Calculated properties

At the r²SCAN+D3(BJ) level, Rb2P3N3 in Fmmm shows a unit cell volume of 778.4 Å³, a number of formula units Z of 4 and a volume per atom of 24.33 Å³.

According to DFT (LDA), NaLi5As2 in P3m1 has a unit cell volume of 133.0 Å³, a number of atoms in the cell of 8 and a volume per atom of 16.62 Å³.

At the DFT-r2SCAN level, BaCaMg2Ge2 in P-3m1 shows a unit cell volume of 158.8 Å³, a number of atoms in the cell of 6 and a volume per atom of 26.46 Å³.

According to DFT-r2SCAN, HfTa2B2C2 in P-6m2 has a unit cell volume (Z = 4) of 296.2 Å³.